Computed values

Crystal	Symmetry	Method	Remark	Result
Ge2LaSc2Th	P4/mmm	r2SCAN	-	total spin moment 2.34 μB per formula unit
Ba3O4Sr	Amm2	r2SCAN	-	net moment 0.00 μB/formula unit
Sr2CaTi3O9	P4/mmm	r2SCAN+rVV10	-	net magnetic moment 0.00 μB/formula unit
weberite-type O7Sm3Ta	Cmcm	HSE06	4f moments left out	total spin moment per formula unit 0.00 μB